{"compound": "DyCr4Al8", "space_group": "I4/mmm", "method": "r²SCAN", "mean-field ordering temperature excluding 4f moments [K]": 2800, "Weiss temperature neglecting the 4f magnetic moments [K]": -1570, "magnon band width [meV]": 599}